Computed values

compound & space group & method & Eu spin magnetic moment m$_s$ [μB] \\
\hline
EuAuSb & P6$_3$/mmc & r2SCAN+D4 & 6.90 \\